When Sc17Ti18N36 [C2/m] is calculated with r2SCAN, the average C_abs/V of a small sphere in water (λ = 400–700 nm) is 13.2 μm² per μm³.